Computed values

| Crystal | Symmetry | Case | Method | Remark | Result |
|---|---|---|---|---|---|
| Ba8Rh3Pt | R-3m, no. 166 | - | r2SCAN+rVV10 | - | second-order elastic constant C11 34.8 GPa; second-order elastic constant C12 13.3 GPa; second-order elastic constant C13 9.1 GPa; second-order elastic constant C33 10.1 GPa; second-order elastic constant C44 5.5 GPa; second-order elastic constant C14 2.0 GPa |
| K2UBrCl6 | P1, no. 1 | - | r2SCAN+U | - | E(VB) − E(VB−1) in the spin channel of the valence-band maximum 0.22 eV; depth of the opposite-spin valence-band top below the VBM 0.02 eV |
| ordered Mg0.25Cd0.75Te | I-42m, no. 121 | magnesium vacancy (VMg), defect formation energy minimized over growth conditions | r2SCAN+rVV10 with HSE06 band edges | further charges may be stable | defect formation energy E^f for a mid-gap Fermi level 1.21 eV |
| CdSnZn2O4 | P2/m, no. 10 | using the MgSnZn2O4 cell parameters | r²SCAN | - | mean nearest-neighbour (NN) spacing 2.108 Å; average distance from the Cd site to its 6 nearest neighbors 2.315 Å |
| Au(001) on La2SiO5(100) (X1 oxyorthosilicate structure) | - | - | r2SCAN+rVV10 | this method failed a lab check: a work of adhesion's change between two substrates | separation work 0.83 J m⁻²; adhesion energy Wad (capped at twice the metal's surface energy) 0.83 J m⁻²; angle of contact 114 degrees |
| HgGeSb2 | I-42d, no. 122 | - | r2SCAN+rVV10 | - | net magnetization 0.00 μB per atom |
| Sr2MgPt4Sn3 | P-4m2, no. 115 | - | r²SCAN | - | reflectivity at 450 nm 43 %; reflectivity at 550 nm 57 %; reflectivity at 633 nm 55 %; reflectivity at 650 nm 58 % |
| Sr9In4 | I4/m, no. 87 | - | r²SCAN | - | electric field gradient Vzz at In -8.27 ×10²¹ V/m²; indium electric field gradient (EFG) asymmetry parameter 0.77; magnitude of CQ(In) 154 MHz; highest In NQR frequency 24.5 MHz |
| C12H13N3O4S | P-1 | - | r2SCAN+rVV10 | - | volume 9.5 Å³/atom |
| Cu2MgSiSe3S | Cm, no. 8 | electrons in the conduction band | r2SCAN + SOC | - | thermoelectric power at 300 K and a carrier density of 1e+18 cm⁻³ -286 uV/K; thermoelectric power at 300 K and a carrier density of 1e+19 cm⁻³ -116 uV/K; thermoelectric power at 300 K and a carrier density of 1e+20 cm⁻³ -32 uV/K |
| SrCaAs2O7 | P-1 | - | r²SCAN | - | Fröhlich polaron constant α of conduction electrons 2.94; electron polaron binding energy 143 meV; polaron effective mass m*p (electron) 0.90 m₀; Fröhlich α (holes) 15.8; effective longitudinal optical phonon frequency 47 meV |
| Sr2Pd4AuSb3 | P-4m2 | - | r²SCAN | - | electric field gradient Vzz at Sr -0.06 ×10²¹ V/m² |